Q: What does GGA-PBEsol give for TaW3N4 [No. 187]?
A: The lowest ω_opt(Γ) (< 0 if imaginary) is 73.11 cm-1.

Q: What does r2SCAN+rVV10 give for amorphous Al61Mg23B16 oxynitride with 47% N (remark: a learned potential made the glass)?
A: The compressional wave velocity is 8.39 km/s and the shear wave speed is 4.64 km/s.

Task: estimate the r2SCAN shifted to the HSE06 gap result for Li2PtS2 [Immm].
Answer: long-wavelength refractive index 2.58, optical dielectric constant 6.67, index of refraction n for 589 nm light 2.81, double refraction at long wavelengths 0.640, Δn at 589 nm 0.776 and direct-transition absorption onset at α = 1 × 10⁴ cm⁻¹ 2.72 eV

Task: estimate the r²SCAN result for ThZnAsN [No. 166].
Answer: net magnetic moment μ 0.00 μB/atom

Q: What does HSE06, on r2SCAN's cells give for double perovskite Ca2ScNbO6?
A: The HSE06 gap pressure coefficient ∂E_g/∂p is 11.9 meV per GPa and the HSE06 band gap volume deformation potential is -1.98 eV.

Task: estimate the r2SCAN with HSE06 band edges result for a vacancy on the Bi sublattice in strontium bismuth tantalate [No. 41] (remark: By its imaginary polar vibration the perfect crystal would distort at 0 K, and these numbers are for the undistorted form).
Answer: unpaired-electron count n_unp at a net charge of +2 1, unpaired-electron count n_unp at a net charge of +1 2 and unpaired-electron count n_unp at a net charge of -3 0.00

Q: What does r2SCAN+rVV10 give for Rb2Ni9In2Sn5 [No. 164] (remark: the magnetic order is undecided)?
A: The net magnetic moment μ is 0.04 μB/atom.

Task: estimate the r2SCAN + spin-orbit coupling result for holes in the valence band of cesium hexachlorogermanate [No. 225].
Answer: Seebeck coefficient at 900 K and a carrier concentration of 1e+18 cm⁻³ 834 μV K⁻¹, Seebeck coefficient at 900 K and a carrier concentration of 1e+19 cm⁻³ 636 μV K⁻¹, Seebeck coefficient at 900 K and a carrier concentration of 1e+20 cm⁻³ 438 μV K⁻¹ and Seebeck coefficient at 900 K and a carrier concentration of 1e+21 cm⁻³ 239 μV K⁻¹